{"compound": "cubic silver copper fluoride (AgCuF3)", "space_group": "Pm-3m", "method": "DFT (PBEsol)", "cell volume V (5 atoms) [Å³]": 61.62, "volume per atom [Å³]": 12.32}
{"compound": "cubic vanadium gallium fluoride (VGaF3)", "space_group": "Pm-3m", "method": "SevenNet-0 (machine-learned potential)", "cell volume V (Z = 1) [Å³]": 74.60, "volume per atom [Å³]": 14.92}
{"compound": "triclinic V2OF5", "space_group": "P1", "method": "HSE06 hybrid DFT", "cell volume V [Å³]": 107.3, "number of formula units Z": 1, "volume per atom [Å³]": 13.41}
{"compound": "monoclinic barium tin copper selenide (BaSnCuSe3)", "space_group": "P2_1/m", "method": "r2SCAN meta-GGA", "cell volume V (12 atoms) [Å³]": 326.2}
{"compound": "tetragonal Y2MgGa2 intermetallic", "space_group": "P4/mbm", "method": "r2SCAN meta-GGA", "cell volume V (10 atoms) [Å³]": 233.2}
{"compound": "trigonal rubidium beryllium fluoride (RbBe2F5)", "space_group": "P321", "method": "r2SCAN meta-GGA", "cell volume V (Z = 1) [Å³]": 116.2}
{"compound": "tetragonal calcium lanthanum iridium arsenide (CaLaIr4As4)", "space_group": "P4/mmm", "method": "PET-OMat-S (machine-learned potential)", "cell volume V [Å³]": 195.3, "number of atoms in the cell": 10, "volume per atom [Å³]": 19.53}
{"compound": "orthorhombic CoPtPdNi intermetallic", "space_group": "Pmmm", "method": "EAM (force field)", "cell volume V (Z = 1) [Å³]": 51.46}
{"compound": "rhombohedral sodium cerium selenide (Na5Ce3Se8)", "space_group": "R-3m", "method": "r2SCAN+rVV10", "cell volume V (hexagonal axes, Z = 3) [Å³]": 1256}
{"compound": "orthorhombic TaMnIr2 intermetallic", "space_group": "Pmmm", "method": "PET-OMat-S (machine-learned potential)", "remark": "not the ground state", "cell volume V [Å³]": 58.85, "number of atoms in the cell": 4}
{"compound": "LaOs2Si2", "space_group": "I4/mmm", "method": "PET-OMAD-S (machine-learned potential)", "cell volume V (Z = 2) [Å³]": 175.7}
{"compound": "orthorhombic yttrium manganese ruthenium oxide (Y2MnRuO7)", "space_group": "Imma", "method": "r2SCAN+U", "cell volume V [Å³]": 507.3, "number of atoms in the cell": 44}